Calculated properties

compound & space group & theory & remark & result \\
\hline
GaAgSTe & P3m1, #156 & LDA & - & cell volume (8 atoms) 179.8 Å³; volume per atom 22.47 Å³ \\
LaV2B6 & Immm & PBE & - & cell volume (Z = 2) 180.9 Å³ \\
RuZrHf$_{2}$N$_{4}$ & P-6m2, #187 & HSE06 & - & cell volume (8 atoms) 90.32 Å³ \\
NH$_{4}$FeBr$_{3}$ & P1, #1 & r2SCAN+rVV10 & - & cell volume (18 atoms) 288.9 Å³; volume per atom 16.05 Å³ \\
CoK$_{3}$Br$_{5}$ & Pnma, #62 & r2SCAN+U+rVV10 & - & cell volume (36 atoms) 1140 Å³ \\
AlRuW$_{2}$ & I4/mmm, #139 & SevenNet-l3i5 (machine-learned potential) & - & cell volume 121.9 Å³; number of atoms in the cell 8 \\
ZnCd$_{2}$S$_{3}$ & I-4m2, #119 & PBE & - & cell volume (Z = 2) 286.1 Å³ \\
Ga$_{8}$Pt$_{3}$Y$_{3}$ & C2/m, #12 & r2SCAN & - & cell volume (Z = 2) 505.1 Å³ \\
Rb3KSb2O5 & No. 8 & r2SCAN & - & cell volume 513.5 Å³; number of formula units Z 2; volume per atom 23.34 Å³ \\
TiCuAgCl$_{6}$ & R3, #146 & HSE06 & - & cell volume (hexagonal axes, 27 atoms) 733.9 Å³ \\
CuNbO3 & C2/m & r2SCAN+rVV10 & - & cell volume (Z = 8) 531.2 Å³ \\
WNbO$_{4}$ & I-4m2, #119 & PBE & - & cell volume (Z = 2) 137.1 Å³; volume per atom 11.43 Å³ \\
InCu$_{2}$Co & P4/mmm, #123 & SCAN & doubtful: the run may have ended in a false, metastable or unconverged electronic or spin state & cell volume 52.31 Å³; number of atoms in the cell 4 \\
ordered Si$_{0.5}$Ge$_{0.5}$ & Pmma, #51 & optB88-vdW & - & cell volume (4 atoms) 88.77 Å³ \\
SnZrBa$_{2}$O$_{6}$ & P4/mmm, #123 & MACE-MPA-0 (machine-learned potential) & - & cell volume (10 atoms) 150.5 Å³ \\
Ca$_{2}$P$_{2}$F$_{13}$Cl & P-1, #2 & r2SCAN & - & cell volume 476.6 Å³; number of atoms in the cell 36 \\
InNiPdMg & F-43m, #216 & r2SCAN & - & cell volume 249.2 Å³; number of atoms in the cell 16 \\
CH$_{2}$P$_{4}$ & P1, #1 & r2SCAN+D3(BJ) & - & cell volume (7 atoms) 133.8 Å³; volume per atom 19.12 Å³ \\
Ga$_{2}$Ni & P-3m1, #164 & PBEsol & - & cell volume 41.52 Å³; number of formula units Z 1 \\
InScO3 & P3m1 & SevenNet-0 (machine-learned potential) & - & cell volume 61.60 Å³; number of formula units Z 1; volume per atom 12.32 Å³ \\
SrAl2TiO6 & R32 & SevenNet-0 (machine-learned potential) & - & cell volume (hexagonal axes) 311.8 Å³; number of formula units Z 3 \\
TiMo & Pm-3m & EAM (force field) & - & cell volume (2 atoms) 32.75 Å³; volume per atom 16.38 Å³ \\
perovskite RhCaO$_{3}$ & Pnma, #62 & r2SCAN & - & cell volume (Z = 4) 225.2 Å³ \\
PuMg$_{2}$Cs$_{3}$Br$_{9}$ & P-3m1, #164 & r2SCAN+U & - & cell volume (15 atoms) 517.2 Å³ \\